Simulation summary

[PBEsol+DMFT] Rh in Fm-3m, +1.2% uniaxial strain along [111]: electronic heat capacity coefficient γ = 3.737 mJ/(mol K²) [experimental value: unstrained Rh (fcc, Fm-3m): Sommerfeld coefficient 4.9 mJ/(mol K²)]
[PBEsol+DMFT] Ta4NbW in C2/m: electronic heat capacity coefficient γ = 16.380 mJ/(mol K²)
[PBEsol+DMFT] LiScPdGe in P-43m, -1.5% biaxial strain in the (111) plane: electronic heat capacity coefficient γ = 5.752 mJ/(mol K²)
[PBEsol+DMFT] CsCl-type TiRu: electronic heat capacity coefficient γ = 1.318 mJ/(mol K²)